Computed values

monoclinic BaBr<sub>8</sub>MoTl<sub>2</sub> in No. 10 was studied in r²SCAN+U+rVV10, where its unit cell volume (12 atoms) equals 406.6 Å³.
Within r2SCAN, rhombohedral C<sub>4</sub>In<sub>3</sub>Ta<sub>6</sub> in No. 160 is found to have a unit cell volume (hexagonal axes) of 579.9 Å³ and a number of atoms in the cell of 39.
Within r2SCAN, Ir4Pt in R-3m is found to have a unit cell volume (hexagonal axes) of 216.2 Å³ and a number of atoms in the cell of 15.
Within EAM (force field), tetragonal Ag<sub>8</sub>Fe in No. 139 (remark: not the ground state) is found to have a unit cell volume (Z = 2) of 298.8 Å³.
Within HSE06+D3, CdAsO2Br in P1 is found to have a unit cell volume of 188.3 Å³ and a number of atoms in the cell of 10.
Within r²SCAN+rVV10, rhombohedral Cu<sub>2</sub>GaPdSc<sub>4</sub> in No. 166 is found to have a unit cell volume (hexagonal axes, 24 atoms) of 419.2 Å³.
Within r2SCAN, tetragonal NbPd<sub>2</sub>Zn<sub>3</sub> in No. 123 is found to have a unit cell volume (6 atoms) of 87.60 Å³.
rhombohedral GaIn<sub>3</sub>O<sub>6</sub> in No. 146 was studied in PET-MAD-S 1.6 (machine-learned potential), where its unit cell volume (hexagonal axes, 30 atoms) equals 356.3 Å³.
monoclinic K<sub>2</sub>SbScTe<sub>4</sub> in No. 10 was studied in HSE06, where its unit cell volume (8 atoms) equals 273.0 Å³.
Within HSE06, monoclinic CrRhTa<sub>2</sub>V<sub>2</sub> in No. 6 is found to have a unit cell volume of 86.99 Å³ and a number of atoms in the cell of 6.
Within PET-OMat-S (machine-learned potential), orthorhombic Al<sub>3</sub>Cu<sub>2</sub>In in No. 42 is found to have a unit cell volume of 388.5 Å³ and a number of formula units Z of 4.
trigonal C<sub>3</sub>HfVW in No. 156 was studied in PET-OMAD-S (machine-learned potential), where its unit cell volume (Z = 1) equals 62.07 Å³.